CF2Sc2(0001) surface (R-3m, #166), terminated by F over Sc by r2SCAN+rVV10 => work of cleavage 18.0 meV/Å², direction-averaged surface stress (tensile positive) 0.1 N/m
BiSbTe3(0 0 1) surface (P2/m, #10), terminated by 2 Te over BiSb by r2SCAN+rVV10 => work of cleavage 20.0 meV/Å², direction-averaged surface stress (tensile positive) 0.2 N/m